Computed values

We ran PET-OMat-S (machine-learned potential) on Al3P2As [P3m1] and found that its conventional cell volume (6 atoms) is 130.4 Å³.
We ran r2SCAN meta-GGA on Cs₂Mo₃O₉(TeO₃) [No. 173] and found that its cell volume is 587.2 Å³, its number of formula units Z is 2 and its volume per atom is 16.31 Å³.
We ran r²SCAN+rVV10 on CoSn2I6 [C2/m] and found that its cell volume (Z = 2) is 683.0 Å³ and its volume per atom is 37.94 Å³.
We ran EAM (force field) on AgCu₉ [No. 12] and found that its volume of the unit cell is 248.5 Å³, its number of atoms in the cell is 20 and its volume per atom is 12.42 Å³.
We ran DFT (PBEsol) on SnSi₅As₈ [No. 6] and found that its unit-cell volume (14 atoms) is 326.4 Å³.
We ran r²SCAN+SOC on Cu₂Pt [No. 63] and found that its unit cell volume (Z = 4) is 154.7 Å³ and its volume per atom is 12.89 Å³.
We ran rev-vdW-DF2 on Ni3Si [Pm-3m] and found that its unit cell volume is 42.56 Å³, its number of formula units Z is 1 and its volume per atom is 10.64 Å³.
We ran PBE+D3(BJ) on LiAuI₄ [No. 14] and found that its unit-cell volume is 383.2 Å³, its number of atoms in the cell is 12 and its volume per atom is 31.93 Å³.
When KCoTeO₆ [No. 149] is calculated with r²SCAN+U, the volume of the unit cell (Z = 1) is 131.5 Å³.
We ran HSE06 hybrid DFT on HgIn₄As₄Se [No. 160] and found that its cell volume V (hexagonal axes) is 860.2 Å³ and its number of atoms in the cell is 30.
We ran vdW-DF-cx on D022 TaAl₃ and found that its conventional cell volume is 126.4 Å³, its number of formula units Z is 2 and its volume per atom is 15.80 Å³.
When LuIr [No. 194] is calculated with PBEsol+U, the unit cell volume (Z = 2) is 84.87 Å³.
We ran DFT (PBE) on Ta₃TiSi₄ [No. 221] and found that its conventional cell volume is 136.1 Å³ and its number of formula units Z is 1.
When Co₂NiSi₆ [No. 71] is calculated with MACE-MPA-0 (machine-learned potential), the unit cell volume is 235.3 Å³ and the number of atoms in the cell is 18.
We ran DFT (PBEsol) on Cu₂AlGaSe₂Te₂ [No. 5] and found that its volume of the unit cell is 386.2 Å³ and its number of formula units Z is 2.
We ran rVV10 on AsSeCl [No. 156] and found that its cell volume (Z = 1) is 73.94 Å³.